Within G₀W₀@HSE06, Cu3HgMnSbO6 [P1] is found to have a G0W0/HSE06 lowest spin-allowed direct bandgap of 2.05 eV, a CBM spin splitting ΔE_CBM (G₀W₀/HSE06) of 0.00 eV, a QP energy gap Eg from HSE06-based G0W0 of 1.88 eV and a splitting between majority- and minority-spin valence band edges in HSE06-based G0W0 of 0.00 eV.